Q: What does r2SCAN meta-GGA give for Ti2NbNi2 (P4/mbm)?
A: The magnetic moment per atom is 0.16 μB/atom.

Q: What does PET-OMAD-S (machine-learned potential) give for CsMgZn3As3 (Pmm2) (remark: without LO-TO splitting)?
A: The top zone-centre optical mode is 302 cm^-1.